Simulation summary

## Nb6AgBi (space group No. 63)
DFT (r2SCAN) results
cell volume V: 648.6 Å³
number of atoms in the cell: 32
volume per atom: 20.27 Å³

## BaP3 (space group P21/c)
SevenNet-0 (machine-learned potential) results
cell volume V (Z = 4): 413.5 Å³

## Ag2ZnPtS4 (space group No. 13)
r²SCAN+rVV10 results
unit cell volume (16 atoms): 311.7 Å³

## SrAgBi (space group No. 129)
DFT (r2SCAN) results
unit cell volume (Z = 2): 179.3 Å³

## Mg5PdGa (space group P4/mmm)
r²SCAN-L results
unit-cell volume (Z = 1): 138.3 Å³

## Al8Ge (space group No. 139)
DFT (r2SCAN) results
volume of the conventional unit cell: 290.6 Å³
number of atoms in the cell: 18

## Nb (space group Fm-3m)
DFT (PBE) results
cell volume V (4 atoms): 74.67 Å³

## Ca2AsF (space group No. 122)
DFT (r2SCAN) results
cell volume V (16 atoms): 351.7 Å³

## Ga2S3 (space group No. 12)
MACE-MPA-0+D3(BJ) (machine-learned potential) results
unit cell volume (20 atoms): 447.0 Å³
volume per atom: 22.35 Å³

## SiO2 (space group No. 82)
PET-OMAD-S (machine-learned potential) results
volume of the conventional unit cell: 390.6 Å³
number of atoms in the cell: 24

## FrCdICl2 (space group No. 123)
optPBE-vdW results
unit cell volume: 175.4 Å³
number of formula units Z: 1
volume per atom: 35.09 Å³

## Cu3InTe2I2 (space group No. 115)
DFT (r2SCAN) results
cell volume: 231.6 Å³
number of atoms in the cell: 8

## ZnN6 (space group No. 5)
hybrid DFT (HSE06) results
cell volume V (28 atoms): 417.2 Å³
volume per atom: 14.90 Å³

## Sr2CdAs2 (space group No. 36)
r²SCAN+rVV10 results
unit-cell volume: 570.2 Å³
number of formula units Z: 4
volume per atom: 28.51 Å³

## Ge3Sn (space group No. 115)
DFT (PBEsol) results
volume of the conventional unit cell (8 atoms): 205.5 Å³

## MgHg3O4 (space group No. 47)
DFT (PBEsol) results
unit cell volume: 106.4 Å³
number of atoms in the cell: 8